Simulation summary

Within r2SCAN, InAu4Sb3 [Cmmm] is found to have a shear modulus of 19.8 GPa, an elastic modulus of 55.4 GPa, a ν of 0.39, a density of 11.4 g/cm^3, a bulk modulus under hydrostatic loading of 87.7 GPa and a universal anisotropy index A^U of 8.9. Pt2PdSe4 [Fd-3m] was studied in r2SCAN, where its shear modulus equals 29.4 GPa, its elastic modulus equals 80.7 GPa, its ν equals 0.37, its density equals 9.18 g/cm^3, its bulk modulus under hydrostatic loading equals 105 GPa and its universal anisotropy index A^U equals 0.05. ordered Hf0.5Zr0.5Sb0.5As0.5 [P-6m2] was studied in r2SCAN, where its shear modulus equals 64.2 GPa, its elastic modulus equals 163 GPa, its ν equals 0.27, its density equals 8.79 g/cm^3, its bulk modulus under hydrostatic loading equals 117 GPa and its universal anisotropy index A^U equals 1.1. AlGaAgMg2 [P2_1/m] was studied in r2SCAN, where its shear modulus equals 18.2 GPa, its elastic modulus equals 49.8 GPa, its ν equals 0.37, its density equals 4.44 g/cm^3, its bulk modulus under hydrostatic loading equals 61.1 GPa and its universal anisotropy index A^U equals 7.9. Within r2SCAN, HgMn2Li [Fm-3m] is found to have a shear modulus of 24 GPa and an elastic modulus of 64 GPa. Within r2SCAN, HfY3Na3S8 [R-3m] is found to have a shear modulus of 29.9 GPa, an elastic modulus of 73.1 GPa, a ν of 0.22, a density of 3.61 g/cm^3, a bulk modulus under hydrostatic loading of 41.3 GPa and a universal anisotropy index A^U of 0.80. ordered ZnSn0.5Si0.5P2 [I-4] was studied in r2SCAN, where its shear modulus equals 50 GPa and its elastic modulus equals 125 GPa. Within r2SCAN+rVV10, C14H8Cl4K2O5 [C2/c] is found to have a shear modulus of 5.5 GPa, an elastic modulus of 15.0 GPa, a ν of 0.36, a density of 1.90 g/cm^3, a bulk modulus under hydrostatic loading of 16.5 GPa and a universal anisotropy index A^U of 4.2.